Computed values

- CoPt6Ga (space group P4/mmm): r2SCAN meta-GGA states at Fermi level with spin-orbit coupling 0.83 per eV per atom
- ordered W₀.₂Mo₀.₈ (space group C2/m): r2SCAN meta-GGA states at Fermi level with spin-orbit coupling 0.51 per eV per atom
- Al₈Mn₄U (space group I4/mmm): r2SCAN meta-GGA states at Fermi level with spin-orbit coupling 0.47 per eV per atom
- Pt₄PdBa₂As₃ (space group P-4m2): r2SCAN meta-GGA states at Fermi level with spin-orbit coupling 0.52 per eV per atom
- Pa₂FePbO₈ (space group I-4): r2SCAN meta-GGA states at Fermi level with spin-orbit coupling 0.25 per eV per atom
- SrIr2SiAs (space group I4mm): r2SCAN meta-GGA states at Fermi level with spin-orbit coupling 0.28 per eV per atom
- AuRb₄O (space group Cmcm): r²SCAN+rVV10 states at Fermi level with spin-orbit coupling 0.21 per eV per atom
- Au₆Cu₅Fe (space group Immm): r2SCAN meta-GGA states at Fermi level with spin-orbit coupling 0.33 per eV per atom
- AuPt₉Mn₂ (space group P4/mmm): r2SCAN meta-GGA states at Fermi level with spin-orbit coupling 0.89 per eV per atom
- BiScS2 (space group P2/c): r²SCAN+rVV10 states at Fermi level with spin-orbit coupling 0.15 per eV per atom
- ordered NbW₁.₅Mo₁.₅ (space group Immm): r2SCAN meta-GGA states at Fermi level with spin-orbit coupling 0.42 per eV per atom
- filled skutterudite Fe₄YbSb₁₂: r2SCAN meta-GGA states at Fermi level with spin-orbit coupling 0.48 per eV per atom
- Am₃Fr₂O₆ (space group C2/m): r2SCAN meta-GGA states at Fermi level with spin-orbit coupling 0.27 per eV per atom
- Pb6S5 (space group C2/m): r²SCAN+rVV10 states at Fermi level with spin-orbit coupling 0.11 per eV per atom
- Sr4Ir3C5 (space group C2/m): r2SCAN meta-GGA states at Fermi level with spin-orbit coupling 0.42 per eV per atom
- Sr2Au2Bi (space group Immm): r²SCAN+rVV10 states at Fermi level with spin-orbit coupling 0.39 per eV per atom
- Pt₃Th₇ (space group P6₃mc): r2SCAN meta-GGA states at Fermi level with spin-orbit coupling 1.05 per eV per atom
- Bi₃Sr₁₀Sb₃ (space group P-62m): r²SCAN+rVV10 states at Fermi level with spin-orbit coupling 0.04 per eV per atom
- SnAu₃Ca₃ (space group C2/m): r2SCAN meta-GGA states at Fermi level with spin-orbit coupling 0.49 per eV per atom
- La3RhTe2 (space group I4/mmm): r²SCAN+rVV10 states at Fermi level with spin-orbit coupling 0.68 per eV per atom
- Ag₂Pt₃Sr (space group P6/mmm): r2SCAN meta-GGA states at Fermi level with spin-orbit coupling 0.36 per eV per atom
- FeBi₂SbO₈ (space group Cmmm): r2SCAN meta-GGA states at Fermi level with spin-orbit coupling 0.21 per eV per atom
- Sn₃NiY₃ (space group C2/m): r2SCAN meta-GGA states at Fermi level with spin-orbit coupling 0.50 per eV per atom
- Sn₃Ti₁₀Sb₃ (space group P-62m): r2SCAN meta-GGA states at Fermi level with spin-orbit coupling 0.53 per eV per atom